Simulation summary

formula; symmetry; method; remark; result
CdZn3S3Te; P3m1; DFT (PBEsol); -; "unit cell volume 181.3 Å³; number of atoms in the cell 8; volume per atom 22.67 Å³"
LaCo2GeN; Cmcm; HSEsol; doubtful; cell volume (Z = 4) 293.6 Å³